Er$_2$Ir$_3$Sn$_5$ in #36
functional: DFT-r2SCAN
crystal density: 11.98 g/cc
formation energy with respect to competing phases: -9 meV atom⁻¹
total DOS at the Fermi energy: 0.40 per eV per atom

double perovskite Ca$_2$CrMoO$_6$
functional: r²SCAN+U
formation energy relative to the convex hull: 5 meV atom⁻¹
crystal density: 4.76 g/cc

Zr$_3$N$_2$ in #167
functional: GAM
volume: 14.7 Å3/atom

cerium hexaboride (CeB$_6$) in #221
functional: rev-vdW-DF2
shear modulus (isotropic average): 124 GPa
Young's modulus (isotropic average): 300 GPa
Poisson's ratio (polycrystalline average): 0.214
elastic stiffness coefficient c$_{11}$: 489 GPa
elastic stiffness coefficient c$_{12}$: 17.8 GPa
elastic stiffness coefficient c$_{13}$: 17.8 GPa
experiment: C11 473 GPa (CsCl-type), C12 19 GPa (CsCl-type)